Computed values

Rb6Po2S (Pnma, No. 62) by r2SCAN+rVV10 -> net moment 0.0 μB/atom
Be3Ti5Ta2N9 (R3m, No. 160) by r²SCAN -> net moment 0.0 μB/atom
PdPt2S6 (P21/c, No. 14) by HSE -> net moment 0.0 μB/atom
Pt2OI2 (I41/amd, No. 141) by GGA-PBE -> net moment 0.0 μB/atom
indium telluride chloride (Pm, No. 6) by optB86b-vdW -> net moment 0.0 μB/atom
Cr2B (P6222) by GGA-PBE -> net moment 0.0 μB/atom
RhOsS3 (R32, No. 155) by r²SCAN -> net moment 0.0 μB/atom
MgAgIn (F-43m) by r²SCAN -> net moment 0.0 μB/atom
Na2Tl5In (I4/mmm, No. 139) by r²SCAN -> net moment 0.0 μB/atom
Cs3BiS4 (R3c, No. 161) by r²SCAN -> net moment 0.0 μB/atom
NiBeB (Cmcm) by r²SCAN -> net moment 0.0 μB/atom
rubidium uranate (I4/mmm, No. 139) by r2SCAN+rVV10 -> net moment 0.0 μB/atom
calcium hafnium sulfide (Cmcm, No. 63) by GGA-PBEsol -> net moment 0.0 μB/atom
CsLiAg2Po2 (C2/m, No. 12) by r2SCAN+rVV10 -> net moment 0.0 μB/atom
BaPbAu2Cl4F2 (Cmm2, No. 35) by r²SCAN -> net moment 0.0 μB/atom
SrBi2Sb (P4/mmm, No. 123) by GGA-PBEsol -> net moment 0.0 μB/atom
Cs2KLuCl6 (Fm-3m, No. 225) by r2SCAN+rVV10 -> net moment 0.0 μB/atom
L12 Mn3Sb (Pm-3m) by r²SCAN -> net moment 0.8 μB/atom
Ba3Pb5S8 (Pmm2) by r2SCAN+rVV10 -> net moment 0.0 μB/atom
ZrNbC2 (I41/amd, No. 141) by r²SCAN -> net moment 0.0 μB/atom
RbCu3O2 (P-3m1) by r²SCAN -> net moment 0.0 μB/atom
TaGe2 (P6222) by GGA-PBE -> net moment 0.0 μB/atom
BaSrCu4O4 (I-4m2, No. 119) by r²SCAN -> net moment 0.0 μB/atom
sodium magnesium fluoride (Im-3, No. 204) by r²SCAN -> net moment 0.0 μB/atom
MnFeS2 (Pccm) by r²SCAN -> net moment 0.0 μB/atom
KAl(CN2)2 (I-42d, No. 122) by r²SCAN -> net moment 0.0 μB/atom
CdSiN2 (I-42d) by HSE -> net moment 0.0 μB/atom
Mn9O10 (C2/m, No. 12) by r2SCAN+U -> net moment 0.3 μB/atom
CdClF (P213, No. 198) by r²SCAN -> net moment 0.0 μB/atom
KPdTlAs2 (Cmcm) by r2SCAN+rVV10 -> net moment 0.0 μB/atom
As2Te2Se (Cm, No. 8) by r²SCAN -> net moment 0.0 μB/atom
K2Cd(N3)4 (I-42m, No. 121) by r²SCAN -> net moment 0.0 μB/atom